First-principles data

Q: What does r²SCAN+rVV10 give for amorphous Bi-Si-Ti-O (cation ratio Bi:Si:Ti = 62:25:13) (remark: a learned potential made the glass)?
A: The density is 6.814 g/cm3, the modulus of elasticity is 59.361 GPa, the mean cation coordination number is 5.041, the mean bond distance is 2.117 Å and the formation energy per atom (E_form) is -2.072 eV per atom.

Task: estimate the r²SCAN+U result for AlV2O4 (Pmma).
Answer: density 4.42 g/cm3, formation energy with respect to competing phases 29 meV/atom and D(EF) 0.13 per eV per atom